DFT results

We ran r²SCAN+rVV10 on AgZnGaTe3 in C222 and found that its total magnetic moment per formula unit is 0.00 μB.

When α′-InAg3 is calculated with DFT-r2SCAN, the magnetic moment is 0.00 μB per formula unit.

When Cu2PtFe in I-4m2 is calculated with DFT-r2SCAN, the magnetic moment per formula unit is 3.68 μB.

We ran DFT-r2SCAN on GaCo8 in I4/mmm and found that its magnetic moment is 13.90 μB/formula unit.

We ran DFT-r2SCAN on AuTbAs2 in Cmce (remark: 4f moments left out) and found that its total magnetic moment is 0.00 μB/formula unit.

We ran PBE+U on Ca2LuNi3O7 in Pmmm (remark: another spin order may be lower) and found that its total spin moment is 5.00 μB per formula unit.

When PdIn2Te3 in P-3m1 is calculated with DFT-r2SCAN, the magnetic moment is 0.00 μB/formula unit.

We ran DFT-PBEsol on AgCo in P-6m2 (remark: another spin order may be lower) and found that its total spin moment per formula unit is 1.76 μB.

When Pu2CeK3S6 in C2/m is calculated with r²SCAN+rVV10, the net moment per formula unit is 11.00 μB.

When InHgBa in Imm2 is calculated with r²SCAN+rVV10, the total magnetic moment is 0.00 μB/formula unit.

We ran r²SCAN+D4 on HfSbTe in P4/nmm and found that its total spin moment is 0.00 μB/formula unit.

We ran DFT-r2SCAN on RhRb3O3 in Cmcm and found that its net moment per formula unit is 0.00 μB.

When BaGe3 in I4/mmm is calculated with DFT-r2SCAN, the total moment μ_tot is 0.00 μB per formula unit.

When CoNiAl in P3m1 is calculated with DFT-PBEsol (remark: another spin order may be lower), the total magnetic moment per formula unit is 1.75 μB.

We ran DFT-PBE on La3Mn4Si6 in P-3m1 (remark: another spin order may be lower) and found that its total spin moment is 8.35 μB per formula unit.

When Cr3Ni2O8 in Cmc21 is calculated with DFT-r2SCAN (remark: another spin order may be lower), the net moment is 2.00 μB/formula unit.

When V4SiTe8 in F-43m is calculated with r²SCAN+rVV10, the magnetic moment per formula unit is 7.74 μB.

We ran DFT-r2SCAN on Cu3LuSe3 in R-3 and found that its total magnetic moment per formula unit is 0.00 μB.

When Li2Ni3F12 in R-3 is calculated with DFT-r2SCAN (remark: the magnetic order is undecided), the magnetic moment is 2.00 μB/formula unit.

When TaYGe in P4/nmm is calculated with r²SCAN+rVV10, the total moment μ_tot is 0.67 μB per formula unit.

We ran DFT-r2SCAN on SnRh4FeMn2 in Pmmn and found that its magnetic moment per formula unit is 14.0 μB.

When K4TeI2 in P-3m1 is calculated with r²SCAN+rVV10, the total magnetic moment is 0.00 μB/formula unit.

When Pr6CoBr10 in P-1 is calculated with r²SCAN+rVV10 (remark: 4f moments left out), the total spin moment is 0.00 μB/formula unit.

We ran DFT-r2SCAN on Ga4Ge3 in Pm and found that its total magnetic moment is 0.00 μB/formula unit.